First-principles data

optB86b-vdW predicts that L10 NiPt has a cell volume (Z = 1) of 26.29 Å³ and a volume per atom of 13.14 Å³.
r²SCAN predicts that PrVGe₃ [P6₃/mmc, no. 194] has a volume of the unit cell of 194.4 Å³ and a number of formula units Z of 2.
GGA-PBEsol gives Cs₂RbFeF₆ [Fm-3m, no. 225] a volume of the unit cell (40 atoms) of 775.4 Å³ and a volume per atom of 19.39 Å³.
PW91 predicts that MgSnN₂ [R3m, no. 160] has a unit cell volume (hexagonal axes, Z = 3) of 178.0 Å³.
GGA-PBEsol predicts that Mg5OTe4 [I-4m2] has a cell volume V of 536.0 Å³ and a number of formula units Z of 2.
GGA-PBE gives SnWO5 [I4mm] a unit-cell volume of 267.8 Å³ and a number of atoms in the cell of 14.
PET-OMAD-S (machine-learned potential) predicts that La₃Ti₂N₃O₄ [I-4m2, no. 119] has a unit cell volume of 314.8 Å³, a number of formula units Z of 2 and a volume per atom of 13.12 Å³.
HSEsol gives Rb₂AgIBr₂ [Pnma, no. 62] a conventional cell volume (Z = 4) of 881.3 Å³.